Calculated properties

Formula; Symmetry; System; Method; Result
Cu₄Si₂Y; Cmmm; -; DFT-r2SCAN; "mean Y Bader volume 14.8 Å3; mean Cu Bader volume 13.3 Å3; mean Si Bader volume 16.6 Å3"
B₂Be₂O₅; Cmc2₁; -; DFT-r2SCAN; "calculated density 3.09 g/cm³; energy relative to competing phases 71 meV atom⁻¹; cohesive energy 6.49 eV per atom"
Ta4Mn; I4/m; -; DFT (LDA); average DOS within approximately ±0.2 eV of the Fermi level 0.848 states/eV per atom
GdP₂S₇Tl₂; C2/m; -; r²SCAN+rVV10; "convex hull distance ΔE_hull 0.0 meV atom⁻¹; cohesive energy 4.02 eV per atom; calculated density 4.75 g/cm³; formation energy with SOC -0.854 eV per atom"
Cl₈K₃Pb₂; P1̄; -; r²SCAN+rVV10 shifted to the HSE06 gap; "refractive index in the long-wavelength limit 1.80; high-frequency relative permittivity 3.22; index of refraction at 589 nm 1.80; long-wavelength birefringence 0.150; Δn at 589 nm 0.095; direct absorption onset at α = 1 μm⁻¹ 0.95 eV"
Cd₂GeP₄; Pnma; T/K = 300; DFT-r2SCAN; "phonon thermal conductivity (κph) 4.7 W/m-K; isotope-pure lattice thermal conductivity (LTC) 4.8 W/m-K; lattice thermal conductivity κL for 100 nm grains 2.4 W/m-K; phonon thermal diffusivity Dph 2.8 mm²/s; isochoric heat capacity per unit volume 1.68 MJ/(m³ K); mode-heat-capacity-weighted average anharmonic linewidth as a percentage of frequency 1.2"
BiIn₂O₆Sc; R3; -; DFT-r2SCAN; "Frohlich constant for electrons 2.84; polaronic binding energy of a conduction electron 192 meV; polaronic electron mass 2.7 m0; αh 4.92; binding energy E_pol of a hole polaron 344 meV; effective LO phonon energy ħω_LO 65 meV"
LaNi₂Zn₉; I4₁/amd; -; DFT-r2SCAN; "mean La Bader volume 22.0 Å3; mean Ni Bader volume 14.0 Å3; mean Zn Bader volume 14.5 Å3"